- ScTi2FeO6 [R3]: r²SCAN volume of the unit cell (hexagonal axes, 30 atoms) 320.5 Å³
- K2ReCl2F4 [I4/mmm]: r²SCAN unit-cell volume (Z = 2) 449.1 Å³
- tantalum monosulfide [R-3m]: SCAN+rVV10 unit-cell volume (hexagonal axes) 92.04 Å³, number of formula units Z 3
- ordered ZnSe0.5Te0.5 [I-42m]: GGA-PBEsol cell volume V 802.3 Å³, number of atoms in the cell 32
- niobium(IV) carbide [P-6m2]: GGA-PBEsol unit cell volume 22.69 Å³, number of formula units Z 1, volume per atom 11.35 Å³
- Pb4STe3 [Pm]: GGA-PBEsol volume of the conventional unit cell 252.8 Å³, number of formula units Z 1, volume per atom 31.59 Å³
- TaMo5 [P2/m]: r²SCAN unit-cell volume 95.84 Å³, number of formula units Z 1
- SrNiCu4 [P-6m2]: PET-OMat-S (machine-learned potential) unit-cell volume 93.68 Å³, number of formula units Z 1
- SiGe [P-6m2]: BLYP cell volume V 94.13 Å³, number of formula units Z 2
- TiTaTe4 [P-31m]: r2SCAN+rVV10 unit cell volume 492.8 Å³, number of atoms in the cell 18
- CsAu3Se2 [P-3m1]: RPBE cell volume V (6 atoms) 232.5 Å³, volume per atom 38.74 Å³
- Sb4AlP4As [I-4m2]: PET-OMAD-S (machine-learned potential) volume of the unit cell (Z = 2) 524.4 Å³